Simulation summary

At the HSE06 hybrid DFT level, the fluorine interstitial in amorphous Si36.36N18.18O45.45 (mean value for the sites sampled) (remark: this method missed its lab check in oxides; a learned potential made the glass; HSE06 spreads holes too much in silica; only 1 of 6 sites gave a value) shows a vertical defect level above Ev, charge state -1 to 0 of 0.24 eV and a vertical transition level (-1 → 0), depth below the conduction band minimum of 5.71 eV. At the r2SCAN meta-GGA level, Ba2Pt5Au5 in Pmmm shows a N(EF) including spin-orbit coupling of 0.45 per eV per atom. At the r²SCAN+SOC level, conduction electrons in orthorhombic ordered Hg0.25Cd0.75O in Pmn2_1 (remark: The undoped crystal's own electrons and holes change the coefficient by 10 μV/K or more up to 10¹⁹ per cm³ at 300 K, up to 10¹⁹ at 600 K and up to 10¹⁹ at 900 K, and the second set's often at heavier doping and lower temperature too. Those values hang on the gap, and on giving electrons and holes the same relaxation time. r2SCAN usually makes a gap too narrow. HSE06 gives these bands a gap of 0.56 eV) shows a maximum PF/τ at 300 K of 1.4 ×10¹⁰ W/(m K² s), a maximum PF/τ at 600 K of 3.4 ×10¹⁰ W/(m K² s) and a maximum PF/τ at 900 K of 6.8 ×10¹⁰ W/(m K² s). According to r2SCAN meta-GGA, Y3Zr/amorphous ZrO2 (remark: a learned potential made the glass) has a vacuum work function of the electrode cleaved from the insulator of 3.102 eV. At the DFT (PBEsol) level, Mg2CoSn in P63/mmc (+2% uniaxial strain along [11-20]) (remark: without LO-TO splitting) shows a highest-frequency Γ mode without LO–TO splitting of 287 cm^-1. At the HISS level, BaMgN12 in F222 (remark: doubtful: the cell and its end members may not have kept one structure) shows an enthalpy of mixing ΔH_mix from the Fddd end members BaN6 and MgN6 of 58.29 meV/atom. At the r2SCAN meta-GGA level, cubic Nb8Ti3AlMo4 in Pm-3m shows a cell volume per atom of 16.9 A^3/atom. At the r²SCAN with HSE06 band edges level, a fluorine dopant on an oxygen site in orthorhombic Na2LuMoO4(PO4) in Ibca (Wyck. 16f, x/a = 0.04, y/b = 0.13, z/c = 0.77) shows an unpaired-electron count n_unp at a net charge of +1 of 0.00, an unpaired-electron count n_unp at a net charge of 0 of 1 and an unpaired-electron count n_unp at a net charge of -1 of 0.00. At the r2SCAN meta-GGA level, tetragonal MgEr2 in I4/mmm (remark: doubtful) shows a cell volume per atom of 28.7 A^3/atom. At the r²SCAN+rVV10 with HSE06 band edges level, rhombohedral CuAlP2Se6 in R3 shows an n-type Fermi-level limit below the conduction band edge of 1.25 eV. At the r²SCAN+U+rVV10 level, monoclinic GaTiSnCl6 in C2 shows a cell volume per atom of 27.4 A^3/atom. According to DFT (PBEsol), Cu4SnBi in F-43m has a ΔHf of 0.11 eV atom⁻¹. At the r2SCAN meta-GGA level, rhombohedral Sc3HfCo8 in R3m shows a total magnetic moment per atom of 0.68 Bohr magnetons per atom. At the MACE-MPA-0+D3(BJ) (machine-learned potential) level, trigonal YScCu2O4 in P-3m1 (remark: without LO-TO splitting) shows a highest-frequency Γ mode without LO–TO splitting of 732 cm^-1. At the r2SCAN meta-GGA level, tetragonal La2ZrZn in P4mm shows a DOS at EF of 0.90 per eV per atom. At the r2SCAN meta-GGA level, tetragonal Han blue (BaCuSi4O10) in P4/ncc shows an in-plane (ab) electron effective mass of 32 m0. According to DFT-LDA, monoclinic BiAl2BO6 in C2 has a cell volume per atom of 11.6 A^3/atom. According to r2SCAN meta-GGA, L11 NiCu(0001) has a ΔE_F* (r2SCAN) of -0.78 eV. According to r²SCAN+rVV10, C2H2Cu3I2N3 in P2/c has an avg. Bader charge (Cu) of 0.47 e, an avg. Bader charge (C) of 1.06 e, an avg. Bader charge (N) of -1.00 e, an avg. Bader charge (H) of 0.14 e and an avg. Bader charge (I) of -0.40 e. According to r2SCAN meta-GGA, the 99Ru Mössbauer spectrum of ThRuH3 in Cmcm has an isomer shift at Ru nuclei with respect to a metallic Ru absorber of -0.19 mm/s, a signed quadrupole coupling constant (QCC) of Ru of 0.46 mm/s, an EFG Vzz (Ru) of 6.00 ×10²¹ V/m² and an EFG asymmetry parameter η at the Ru site of 0.25. According to r2SCAN meta-GGA, hexagonal SrAgAs in P-62m has an rms thermal displacement of Sr atoms parallel to c at 298 K of 0.094 angstrom, an rms displacement of Sr perpendicular to c at 298 K of 0.093 angstrom, an rms thermal displacement of Ag atoms parallel to c at 298 K of 0.134 angstrom, an rms displacement of Ag perpendicular to c at 298 K of 0.133 angstrom, an rms thermal displacement of As atoms parallel to c at 298 K of 0.094 angstrom and an rms displacement of As perpendicular to c at 298 K of 0.092 angstrom. At the r2SCAN meta-GGA level, monoclinic SrHfGeO5 in C2/c (for T = 600 K) shows a phonon thermal conductivity of 1.6 W m-1 K-1, a lattice thermal conductivity without isotope scattering of 1.6 W m-1 K-1, a lattice thermal conductivity including grain-boundary scattering (100 nm grains) of 1.4 W m-1 K-1, a phonon thermal diffusivity Dph of 0.57 mm²/s, a volumetric heat capacity at constant volume of 2.74 MJ/(m³ K) and a heat-capacity-weighted anharmonic phonon linewidth as a percentage of frequency of 7.0. At the r²SCAN with HSE06 band edges level, crystalline NbVN2/amorphous ZrO2, with 2 interfacial O atoms per nm² (remark: a learned potential made the glass; doubtful) shows a p-SBH of 3.576 eV. According to r2SCAN meta-GGA, tetragonal ScIr5Ga4 in P4/mmm has a N(EF) including spin-orbit coupling of 0.25 per eV per atom.